crystal  symmetry  system  method  remark  result
Sr4Ga6O12S  I-43m  +0.75% biaxial strain in the (001) plane  GGA-PBEsol  -  energy relative to the unstrained structure 0.401 meV atom⁻¹; average in-plane normal stress (+ tensile, − compressive) 0.512 GPa
GaAl2P2Sb  I-4m2  -2.4% uniaxial strain along [001]  vdW-DF-cx  -  energy relative to the unstrained structure 2.982 meV atom⁻¹; applied uniaxial stress (σ > 0 for tension) -1.641 GPa
B3 BeTe  -  +4.5% shear strain between [110] and [001]  DFT-LDA  -  energy relative to the unstrained structure 7.185 meV atom⁻¹; τ 2.368 GPa
Mg5SeTe4  I-4m2  -3% biaxial strain in the (001) plane, other dimensions held  PBEsol+SOC  -  energy relative to the unstrained structure 15.59 meV atom⁻¹; average in-plane normal stress (+ tensile, − compressive) -2.781 GPa
rock-salt GaN  Fm-3m  +2% uniaxial strain along [001], other dimensions held  BEEF-vdW  -  energy relative to the unstrained structure 3.276 meV atom⁻¹; applied uniaxial stress (σ > 0 for tension) 5.364 GPa
Al5P4Sb  R3m  -0.75% uniaxial strain along [0001]  PET-OMat-S (machine-learned potential)  -  energy relative to the unstrained structure 0.509 meV atom⁻¹; applied uniaxial stress (σ > 0 for tension) -0.987 GPa
AlGa<sub>2</sub>NP<sub>2</sub>  P3m1, No. 156  +1% biaxial strain in the (0001) plane  PET-OMAD-S+D3(BJ) (machine-learned potential)  -  energy relative to the unstrained structure 1.955 meV atom⁻¹; average in-plane normal stress (+ tensile, − compressive) 1.866 GPa
W<sub>3</sub>TaHf<sub>4</sub>Si<sub>4</sub>  I-42m, No. 121  -2.25% biaxial strain in the (001) plane, other dimensions held  r²SCAN  -  energy relative to the unstrained structure 26.64 meV atom⁻¹; average in-plane normal stress (+ tensile, − compressive) -11.88 GPa
Ni3CuAl2  P3m1  +2.4% biaxial strain in the (11-20) plane  EAM (force field)  doubtful: it relaxed to a cell whose proportions differ from the given one's by over 8%  energy relative to the unstrained structure 6.010 meV atom⁻¹; average in-plane normal stress (+ tensile, − compressive) 3.138 GPa
Ag2CO3  P21/m  +1.5% biaxial strain in the (010) plane  PET-OMat-S+D3(BJ) (machine-learned potential)  -  energy relative to the unstrained structure 1.476 meV atom⁻¹; average in-plane normal stress (+ tensile, − compressive) 1.262 GPa
2H-MoTe<sub>2</sub>  -  +4.5% shear strain between [11-20] and [0001]  DFT-LDA  -  energy relative to the unstrained structure 4.077 meV atom⁻¹; τ 1.146 GPa
BiCsSSe  R3m, No. 160  -0.8% biaxial strain in the (0001) plane  DFT-LDA  -  energy relative to the unstrained structure 0.870 meV atom⁻¹; average in-plane normal stress (+ tensile, − compressive) -0.544 GPa
Pt<sub>2</sub>Rb<sub>3</sub>KH<sub>4</sub>  P-4m2, No. 115  -2.4% uniaxial strain along [100], other dimensions held  WC  -  energy relative to the unstrained structure 1.712 meV atom⁻¹; applied uniaxial stress (σ > 0 for tension) -0.940 GPa
IrFe<sub>4</sub>  I4/m, No. 87  -2.4% biaxial strain in the (100) plane  PET-OMat-S (machine-learned potential)  -  energy relative to the unstrained structure 11.92 meV atom⁻¹; average in-plane normal stress (+ tensile, − compressive) -6.677 GPa
PtRbO<sub>6</sub>Cl  P312, No. 149  -0.5% uniaxial strain along [0001]  r²SCAN  -  energy relative to the unstrained structure 0.072 meV atom⁻¹; applied uniaxial stress (σ > 0 for tension) -0.314 GPa
Zr<sub>5</sub>Te<sub>4</sub>  I4/m, No. 87  +0.8% biaxial strain in the (001) plane  SevenNet-0 (machine-learned potential)  -  energy relative to the unstrained structure 0.702 meV atom⁻¹; average in-plane normal stress (+ tensile, − compressive) 0.648 GPa